DFT results

formula & space group & functional & Fermi-level DOS including spin-orbit effects [per eV per atom] & binding energy per atom relative to free atoms (SOC included) [eV per atom] \\
\hline
orthorhombic FeCo$_2$Pt$_3$ & No. 65 & r2SCAN & 0.54 & 5.09 \\